First-principles data

We ran r2SCAN meta-GGA on NdFeSi2 [Cmcm] and found that its elastic stiffness C11 is 180 GPa, its elastic stiffness C12 is 57.7 GPa, its elastic stiffness C13 is 62.7 GPa, its elastic stiffness C22 is 185 GPa, its elastic stiffness C23 is 77.4 GPa and its elastic stiffness C33 is 180 GPa.
When double perovskite Sr2MnReO6 is calculated with r2SCAN+U, the elastic stiffness C11 is 212 GPa, the elastic stiffness C12 is 101 GPa, the elastic stiffness C13 is 113 GPa, the elastic stiffness C22 is 199 GPa, the elastic stiffness C23 is 96.1 GPa and the elastic stiffness C33 is 202 GPa.
When C8H7N5O2 [P-1] is calculated with r2SCAN+rVV10, the elastic stiffness C44 is 15.3 GPa, the elastic stiffness C55 is 3.7 GPa, the elastic stiffness C66 is 4.2 GPa, the elastic stiffness C14 is -2.1 GPa, the elastic stiffness C15 is 2.0 GPa and the elastic stiffness C16 is -0.6 GPa.
We ran r2SCAN meta-GGA on Y3Zn2Ga9 [#71] and found that its elastic stiffness C11 is 148 GPa, its elastic stiffness C12 is 57.3 GPa, its elastic stiffness C13 is 49.6 GPa, its elastic stiffness C22 is 122 GPa, its elastic stiffness C23 is 57.9 GPa and its elastic stiffness C33 is 135 GPa.
When Y2Ga4Al3 [Cmce] is calculated with r2SCAN meta-GGA, the elastic stiffness C44 is 38.3 GPa, the elastic stiffness C55 is 45.9 GPa and the elastic stiffness C66 is 50.4 GPa.
We ran r2SCAN meta-GGA on SrNb2O6 [C2/m] and found that its elastic stiffness C44 is 50.4 GPa, its elastic stiffness C55 is 61.8 GPa, its elastic stiffness C66 is 44.0 GPa, its elastic stiffness C15 is 25.1 GPa, its elastic stiffness C25 is 12.5 GPa and its elastic stiffness C35 is -3.2 GPa.
We ran r2SCAN meta-GGA on double perovskite strontium yttrium ruthenate and found that its elastic stiffness C44 is 69.4 GPa, its elastic stiffness C55 is 62.0 GPa, its elastic stiffness C66 is 92.6 GPa, its elastic stiffness C15 is -3.1 GPa, its elastic stiffness C25 is 2.7 GPa and its elastic stiffness C35 is -1.9 GPa.
When SrPt(PO4)2 [#15] is calculated with r2SCAN meta-GGA, the elastic stiffness C11 is 101 GPa, the elastic stiffness C12 is 71.9 GPa, the elastic stiffness C13 is 40.5 GPa, the elastic stiffness C22 is 203 GPa, the elastic stiffness C23 is 70.2 GPa and the elastic stiffness C33 is 143 GPa.